When Mg2AlSn [P21/m] is calculated with r2SCAN meta-GGA, the unit cell volume (Z = 2) is 186.1 Å³.
When Ni3CoFeRuO8 [R3m] is calculated with r2SCAN+U, the unit cell volume (hexagonal axes) is 443.1 Å³ and the number of atoms in the cell is 42.
When orthorhombic As$_4$Ru [C222$_1$, no. 20] is calculated with r2SCAN meta-GGA, the volume of the conventional unit cell is 378.6 Å³, the number of atoms in the cell is 20 and the volume per atom is 18.93 Å³.
We ran r2SCAN meta-GGA on trigonal AsLiO$_6$Te [P$\bar{3}$1c, no. 163] and found that its unit-cell volume is 200.7 Å³ and its number of formula units Z is 2.
We ran PET-OMAD-S (machine-learned potential) on Sn2N2S [P63/mmc] and found that its cell volume (10 atoms) is 148.7 Å³ and its volume per atom is 14.87 Å³.
We ran PET-MAD-S 1.6 (machine-learned potential) on HfRhPt [P63/mmc] and found that its volume of the conventional unit cell is 97.63 Å³, its number of atoms in the cell is 6 and its volume per atom is 16.27 Å³.
When CsLi3Hg2S4 [I-4m2] is calculated with r2SCAN+rVV10, the unit-cell volume is 449.8 Å³, the number of atoms in the cell is 20 and the volume per atom is 22.49 Å³.
When KCrO2F3 [Pmm2] is calculated with r2SCAN+rVV10, the volume of the conventional unit cell is 108.6 Å³, the number of formula units Z is 1 and the volume per atom is 15.52 Å³.
When Al3GaO6 [Cm] is calculated with PET-MAD-S 1.6 (machine-learned potential), the unit-cell volume is 193.8 Å³, the number of formula units Z is 2 and the volume per atom is 9.690 Å³.
We ran r2SCAN meta-GGA on cubic Cl$_2$InTl [P2$_1$3, no. 198] and found that its unit-cell volume is 459.7 Å³, its number of atoms in the cell is 16 and its volume per atom is 28.73 Å³.
When tetragonal FeNi$_2$W [P4/mmm, no. 123] is calculated with GGA-PBEsol, the unit cell volume (Z = 1) is 45.66 Å³ and the volume per atom is 11.41 Å³.
When tetragonal Cu$_2$Ti$_3$ [I4/mmm, no. 139] is calculated with EAM (force field), the cell volume V (Z = 2) is 154.4 Å³ and the volume per atom is 15.44 Å³.
When trigonal Cd$_3$Mg$_3$S$_5$Te [P3m1, no. 156] is calculated with PET-OMat-S (machine-learned potential), the unit cell volume is 313.0 Å³ and the number of formula units Z is 1.
We ran r2SCAN meta-GGA on hexagonal Al$_3$Pd$_2$RhZr$_3$ [P$\bar{6}$2m, no. 189] and found that its volume of the conventional unit cell is 158.0 Å³ and its number of atoms in the cell is 9.
When In$_{6}$AlGaSe$_{8}$ [P$\bar{4}$2m, no. 111] is calculated with GGA-PBEsol, the volume of the conventional unit cell is 409.1 Å³ and the number of formula units Z is 1.
When monoclinic Cm$_3$O$_3$(BO$_3$) [C2/m, no. 12] is calculated with r2SCAN+rVV10, the unit cell volume (40 atoms) is 553.2 Å³.
When NaAlVO4 [I-4] is calculated with r2SCAN meta-GGA, the volume of the conventional unit cell is 202.0 Å³ and the number of formula units Z is 2.
When monoclinic Ag$_2$CdP$_2$S$_6$ [C2/c, no. 15] is calculated with r2SCAN+D3(BJ), the unit cell volume is 938.9 Å³, the number of atoms in the cell is 44 and the volume per atom is 21.34 Å³.
When tetragonal FNaNb$_4$O$_5$ [P4/mmm, no. 123] is calculated with PET-OMAD-S (machine-learned potential), the volume of the unit cell (11 atoms) is 141.1 Å³.
When trigonal CGe$_2$PbSi$_2$ [P3m1, no. 156] is calculated with r2SCAN+rVV10, the volume of the conventional unit cell is 112.1 Å³, the number of formula units Z is 1 and the volume per atom is 18.69 Å³.
When monoclinic BGaIn$_2$Sb$_4$ [Pm, no. 6] is calculated with GGA-PBEsol, the volume of the conventional unit cell (8 atoms) is 225.5 Å³.
When orthorhombic Bi$_3$K$_6$Y [Imm2, no. 44] is calculated with r2SCAN+rVV10, the unit-cell volume is 806.6 Å³ and the number of atoms in the cell is 20.
We ran MACE-MPA-0 (machine-learned potential) on rhombohedral AgAlSe$_2$ (silver aluminium diselenide) [R$\bar{3}$m, no. 166] and found that its unit cell volume (hexagonal axes) is 283.8 Å³ and its number of formula units Z is 3.
When orthorhombic La$_3$Pd$_2$Pt [Cmmm, no. 65] is calculated with r2SCAN meta-GGA, the cell volume V (24 atoms) is 590.9 Å³.